{"formula": "CdInAlTe4", "sg": "I-4", "xc": "r2SCAN+rVV10", "cell volume V (Z = 2) [Å³]": 469.0}
{"formula": "rock-salt NaBr", "sg": "Fm-3m", "xc": "PET-OMAD-S (machine-learned potential)", "conventional cell volume (Z = 4) [Å³]": 208.9, "volume per atom [Å³]": 26.11}
{"formula": "HgZnS2", "sg": "Cm", "xc": "Stillinger-Weber (force field)", "conventional cell volume [Å³]": 357.3, "number of formula units Z": 4}
{"formula": "GeSn3C4", "sg": "Pmm2", "xc": "r2SCAN+rVV10", "unit-cell volume [Å³]": 125.0, "number of formula units Z": 1, "volume per atom [Å³]": 15.62}
{"formula": "PtHI", "sg": "Ama2", "xc": "r2SCAN+rVV10", "volume of the unit cell (12 atoms) [Å³]": 256.1}
{"formula": "CsBaYAl2V8Si14O46", "sg": "P1", "xc": "r2SCAN+U+rVV10", "conventional cell volume (73 atoms) [Å³]": 1315, "volume per atom [Å³]": 18.01}
{"formula": "GeSi3O8", "sg": "C2", "xc": "GGA-PBEsol", "unit-cell volume (24 atoms) [Å³]": 354.6}
{"formula": "Mg2Sc2Ta", "sg": "I4/mmm", "xc": "PET-MAD-S 1.6 (machine-learned potential)", "unit-cell volume (10 atoms) [Å³]": 220.7}
{"formula": "Ti6P2O", "sg": "C2/m", "xc": "HSE", "volume of the unit cell (Z = 2) [Å³]": 244.2, "volume per atom [Å³]": 13.56}
{"formula": "TiSi", "sg": "Cmmm", "xc": "GGA-PBEsol", "cell volume [Å³]": 56.44, "number of atoms in the cell": 4}
{"formula": "ScRhGa5", "sg": "P4/mmm", "xc": "HSE", "volume of the unit cell [Å³]": 118.2, "number of atoms in the cell": 7}
{"formula": "ZrCuSi2", "sg": "P4/nmm", "xc": "r2SCAN+SOC", "volume of the conventional unit cell [Å³]": 123.7, "number of formula units Z": 2}